Na$_2$LiP$_3$O$_9$·4H$_2$O (space group P$\bar{1}$, #2) / r²SCAN shifted to the HSE06 gap / E$_{onset}$ (direct absorption, α = 1/μm): 7.82 eV / calculated onset energy in excess of the band gap E$_g$: 0.71 eV / E$_{onset}$ (direct absorption, α = 10/μm): 9.04 eV / coefficient of direct absorption for 589 nm light: 0.00 per μm / photovoltaic efficiency limit of a 0.5 μm film from direct optical transitions: 0.0 %
Hf2CoAu (space group P21/m), (010) surface, 6.2 Å film / hybrid DFT (HSE06) / calculated E$_g$: 0.00 eV
Cd$_2$B$_2$O$_5$ (space group P$\bar{1}$, #2), point defect In$_{Cd}$, site 2i at 0.25 0.78 0.63 / r²SCAN with HSE06 band edges / no. of unpaired e⁻ (charge +1): 0.00 / no. of unpaired e⁻ (charge 0): 1 / no. of unpaired e⁻ (charge -1): 0.00
Rb$_2$Ag$_2$PdTe$_3$ (space group P2$_1$/m, #11) / r²SCAN+rVV10 / formation energy from the elements: -0.60 eV per atom
Sr$_6$N$_3$BrF$_2$ (space group P$\bar{3}$m1, #164) / DFT (r2SCAN) / E above hull: 6 meV/atom / atomisation energy per atom: 4.23 eV per atom / calculated density: 4.60 g/cc
Cu$_3$AsSe$_4$ (space group P$\bar{4}$3m, #215) / PET-OMAD-S (machine-learned potential) / formation energy from the elements: -0.12 eV per atom; vs measured: Cu3AsSe4 (I-42m): formation enthalpy = -157.2 kJ/mol (298 K, EMF)
Nb$_4$N$_5$ (space group I4/m, #87) / DFT (r2SCAN) / one-dimensional rms displacement of Nb atoms at 0 K: 0.033 Å / one-dimensional rms displacement of N atoms at 0 K: 0.051 Å
LiNbO2 (space group P63/mmc), interstitial H, in the growth that favours it most / r²SCAN with HSE06 band edges / defect formation energy ΔH$_D$,q (q = +1, E$_F$ = E$_V$): 1.77 eV / defect formation energy ΔH$_D$,q (q = 0, E$_F$ = E$_V$): 3.28 eV / defect formation energy ΔH$_D$,q (q = -1, E$_F$ = E$_V$): 5.33 eV
fcc Pr / DFT (r2SCAN) / imaginary part of the dielectric constant due to interband transitions at 3 eV: 12 / imaginary part of the dielectric constant due to interband transitions at 5 eV: 2.4
W$_2$C (space group I4/mcm, #140) / MS-PBEl / D(E) averaged from about 0.4 eV below to about 0.4 eV above E$_F$: 0.512 states/eV per atom
Pm-3m SrHg(110) on Fm-3m SrF2(110) / r²SCAN+rVV10 / shortest distance across the interface: 2.58 Å / interface dipole: 2.12 eV
Ge$_2$SiO$_6$ (space group P4$_2$/mnm, #136) / DFT (r2SCAN) / G: 171 GPa / elastic modulus (E): 423 GPa